1. Sr2MgWO6 (space group I4/m), (110) surface: the study of adsorption in HSE06+D4 (starting from r²SCAN's structures) energy change on hydrogen adsorption using the HSE06 hybrid functional with Grimme's D4 dispersion 0.445 eV
2. (01-12)-oriented AgSmO2 surface (space group R-3m): the study of adsorption in HSE06+D4 (starting from r²SCAN's structures) energy change on hydrogen adsorption using the HSE06 hybrid functional with Grimme's D4 dispersion 0.105 eV
3. rock-salt BaS (space group Fm-3m), (100) surface: the study of adsorption in HSE06+D4 (starting from r²SCAN+rVV10's structures) energy change on hydrogen adsorption using the HSE06 hybrid functional with Grimme's D4 dispersion 1.73 eV
4. (010)-oriented ZnCd2O3 surface (space group Cmc21): the study of adsorption in HSE06+D4 (starting from r²SCAN's structures) (remark: at this coverage) energy change on hydrogen adsorption using the HSE06 hybrid functional with Grimme's D4 dispersion -0.75 eV
5. V6Rh27Cd17Zn12Ge (space group Fmm2), (001) surface: the study of adsorption in HSE06+D4 (starting from r²SCAN's structures) energy change on hydrogen adsorption using the HSE06 hybrid functional with Grimme's D4 dispersion -0.17 eV